DFT results

We ran r2SCAN, with polar phonons by Feynman's polaron on sodium cadmium oxide (Na4CdO3) (#44) and found that its effective mass of the large electron polaron is 0.503 m_e.

We ran r²SCAN on magnesium iron phosphide (MgFe2P2) (#139) and found that its highest Γ-point phonon frequency without LO–TO splitting is 407 cm⁻¹, its minimum optical vibrational frequency is 188 cm⁻¹ and its root mean square phonon frequency ω_rms is 290 cm⁻¹.